| formula | space group | theory | remark | result |
|---|---|---|---|---|
| strontium molybdenum oxide SrMo5O8 | P21/c | HSE06 hybrid DFT | - | net magnetisation per formula unit 0.00 Bohr magnetons |
| LiNi5Sn3 | P6322 | r2SCAN meta-GGA | the magnetic order is undecided | net magnetisation per formula unit 0.20 Bohr magnetons |
| lithium yttrium chloride LiYCl4 | P4/nbm | r2SCAN+D4 | - | net moment 0.00 μB/formula unit |
| WTe8Se7O32 | P1 | r2SCAN meta-GGA | - | total magnetic moment 0.00 μB per formula unit |
| molybdenum silicide Mo7Si | Pm-3 | r2SCAN meta-GGA | - | total magnetic moment per formula unit 0.00 μB |
| calcium copper oxide Ca5CuO6 | C2/m | r2SCAN+U+rVV10 | - | net magnetic moment 0.00 μB per formula unit |
| Ag3SbTe4 | I-42m | r2SCAN+rVV10 | - | net magnetic moment 0.00 μB/formula unit |
| FrCeS2 | R-3m | r2SCAN+rVV10 | - | magnetic moment 1.0 μB/formula unit |
| iron molybdenum sulfide FeMo2S4 | C2/c | r2SCAN meta-GGA | - | magnetic moment per formula unit 0.00 μB |
| MnFeAs | P4/nmm | DFT (PBE) | - | net moment 0.00 μB/formula unit |
| K2Ge2O3 | I213 | r2SCAN meta-GGA | - | net moment per formula unit 0.00 μB |
| Cs3PaU2O9 | P-3m1 | r2SCAN meta-GGA | - | total spin moment 0.00 μB/formula unit |
| Mn-Pb-Bi compound MnPbBi | Fddd | DFT (PBE) | another spin order may be lower | net magnetic moment 3.3 μB/formula unit |
| thorium germanide ThGe | I41md | r2SCAN meta-GGA | - | magnetic moment 0.00 μB per formula unit |
| H4NiO2Br2 | C2/m | HSE06 hybrid DFT | another spin order may be lower | net magnetisation per formula unit 2.00 Bohr magnetons |
| potassium sodium platinum telluride KNaPtTe2 | Pmmn | r2SCAN+rVV10 | - | magnetic moment 0.00 μB per formula unit |
| sodium chromium tin bromide Na2CrSnBr6 | P1 | r2SCAN+U+rVV10 | - | magnetic moment 0.00 μB per formula unit |
| B27 FeB | - | r2SCAN meta-GGA | - | magnetic moment 0.00 μB per formula unit |
| Y-Ir compound Y3Ir | Pnma | r2SCAN meta-GGA | - | net moment per formula unit 0.00 μB |
| MgCd2Te3 | Imm2 | HSE06 hybrid DFT | - | total spin moment per formula unit 0.00 μB |
| tungsten oxide W18O49 | P2/m | r2SCAN meta-GGA | - | total spin moment 0.00 μB per formula unit |
| magnesium titanium nitride Mg6Ti8N9 | P-3m1 | r2SCAN meta-GGA | - | total magnetic moment 0.00 μB per formula unit |
| AgCrSSe | R3m | PBE+U | another spin order may be lower | total magnetic moment 3.0 μB per formula unit |
| yttrium rhodium silicide Y2RhSi3 | P6/mmm | r2SCAN meta-GGA | - | magnetic moment per formula unit 0.00 μB |
| sodium holmium chloride Na3HoCl6 | P21/c | r2SCAN+rVV10 | 4f moments left out | total magnetic moment 0.00 μB per formula unit |
| yttrium zirconium nitride Y5ZrN4 | C2/m | r2SCAN meta-GGA | - | net moment 0.00 μB/formula unit |
| cubic Mn3Ga | Fm-3m | HSE06 hybrid DFT | - | magnetic moment per formula unit 4.03 μB |
| LiAlO2 | C2/m | r2SCAN meta-GGA | - | net moment 0.00 μB/formula unit |
| VHf2SeS5 | Cm | TM | another spin order may be lower | total magnetic moment 1.01 μB/formula unit |
| zinc chromium fluoride ZnCrF6 | R-3 | HSE06 hybrid DFT | - | total magnetic moment 2.0 μB per formula unit |
| sodium cobalt gallium oxide Na2CoGaO4 | P21 | HSE06 hybrid DFT | - | net magnetic moment 0.00 μB/formula unit |
| strontium technetium oxide Sr2Tc3O8 | Cmmm | HSE06 hybrid DFT | - | net magnetisation per formula unit 0.00 Bohr magnetons |